DFT results

Zn4S2SeTe in P3m1 was studied in BEEF-vdW, where its unit-cell volume (8 atoms) equals 189.7 Å³ and its volume per atom equals 23.71 Å³.
Within GGA-PBEsol, Cd₆Mn in Cmcm, No. 63 is found to have a unit cell volume of 558.0 Å³, a number of atoms in the cell of 28 and a volume per atom of 19.93 Å³.
Within PET-OMAD-S (machine-learned potential), Sr₆GeN₂ in C2/m, No. 12 is found to have a conventional cell volume of 548.4 Å³ and a number of formula units Z of 2.
Within r²SCAN, SnAuNa in Pnma, No. 62 is found to have a volume of the unit cell (Z = 4) of 280.0 Å³.
Within GGA-PBE, Pt3NiGe2Si2 in Pm is found to have a unit cell volume (8 atoms) of 123.7 Å³.
CdNa₂F₆ in Fm3̄m, No. 225 was studied in WC, where its cell volume (Z = 4) equals 511.1 Å³ and its volume per atom equals 14.20 Å³.
Within r²SCAN, AlZnCo₃Ca in P2/m, No. 10 is found to have a cell volume (Z = 1) of 91.26 Å³.
Within SevenNet-l3i5 (machine-learned potential), cubic antiperovskite Ca₃GeO is found to have a volume of the conventional unit cell (5 atoms) of 106.5 Å³.
Within r2SCAN+U+rVV10, Cu₅Na₂Si₄O₁₄ in P1̄, No. 2 is found to have a cell volume of 285.2 Å³ and a number of formula units Z of 1.
Na₃AsS₄ (sodium thioarsenate) in I4̄3m, No. 217 was studied in r²SCAN, where its unit cell volume equals 346.7 Å³ and its number of formula units Z equals 2.
Within DFT-LDA, SiGe in R3̄m, No. 166 is found to have a cell volume (hexagonal axes) of 249.0 Å³ and a number of formula units Z of 6.
CdAg₂GeTe₂S₂ in C2, No. 5 was studied in r²SCAN, where its unit cell volume equals 433.6 Å³ and its number of atoms in the cell equals 16.
BiKCl₆ in R3̄m, No. 166 was studied in WC, where its volume of the unit cell (hexagonal axes) equals 784.5 Å³ and its number of formula units Z equals 3.
Within r²SCAN, AlGaI₄ in Pnna, No. 52 is found to have a unit cell volume of 1008 Å³, a number of formula units Z of 4 and a volume per atom of 42.00 Å³.
Within r²SCAN, AlIrTh in Pnma, No. 62 is found to have a unit cell volume of 247.7 Å³ and a number of atoms in the cell of 12.
CaHgPH in P63mc was studied in r²SCAN, where its unit-cell volume (8 atoms) equals 151.4 Å³.
VZr₃Ba₄O₁₂ in P4/mmm, No. 123 was studied in PBE+U, where its conventional cell volume equals 291.8 Å³ and its number of atoms in the cell equals 20.
PtLa₂Ge₃ in Pmm2, No. 25 was studied in HSE, where its unit cell volume (6 atoms) equals 138.9 Å³.
Within HSE, Mg2H2Se in P-3m1 is found to have a conventional cell volume (Z = 1) of 70.20 Å³ and a volume per atom of 14.04 Å³.
PuCl3 in P63/m was studied in LDA+U, where its cell volume (8 atoms) equals 187.4 Å³.
ordered MgS₀.₅Te₀.₅ in P3m1, No. 156 was studied in AM05, where its unit cell volume (4 atoms) equals 113.6 Å³.
AlAuPdMn in F4̄3m, No. 216 was studied in r²SCAN, where its cell volume (Z = 4) equals 245.0 Å³.
zinc-blende GaP in F-43m was studied in r2SCAN+rVV10, where its conventional cell volume equals 160.7 Å³ and its number of formula units Z equals 4.
SnSi2 in I4/mmm was studied in GFN1-xTB (tight binding), where its unit cell volume (Z = 2) equals 100.5 Å³.